{"compound": "francium zinc antimonide Fr4ZnSb2", "space_group": "R-3m", "method": "r²SCAN+D3(BJ)", "volume of the unit cell (hexagonal axes) [Å³]": 1140, "number of atoms in the cell": 21}
{"compound": "nickel palladium hydride Ni2Pd3H", "space_group": "I4/mmm", "method": "DFT (r2SCAN)", "volume of the unit cell (Z = 2) [Å³]": 138.2}
{"compound": "calcium iridium silicide Ca2Ir12Si7", "space_group": "P-6", "method": "DFT (r2SCAN)", "volume of the unit cell [Å³]": 312.9, "number of formula units Z": 1}
{"compound": "L12 LiAl3", "method": "PBEsol+D3(BJ)", "volume of the unit cell (4 atoms) [Å³]": 61.82}
{"compound": "magnesium cadmium zinc sulfide MgCdZnS3", "space_group": "Cmc2_1", "method": "DFT (PBE)", "volume of the unit cell (Z = 4) [Å³]": 553.3}
{"compound": "Si2MoWO10", "space_group": "P-1", "method": "SCAN+rVV10", "volume of the unit cell [Å³]": 171.5, "number of formula units Z": 1}
{"compound": "intermetallic BaAu11In", "space_group": "C2/m", "method": "DFT (r2SCAN)", "volume of the unit cell [Å³]": 522.9, "number of atoms in the cell": 26, "volume per atom [Å³]": 20.11}
{"compound": "Mo2O3(PO4)2", "space_group": "P21/m", "method": "DFT (r2SCAN)", "volume of the unit cell (Z = 2) [Å³]": 417.6, "volume per atom [Å³]": 13.92}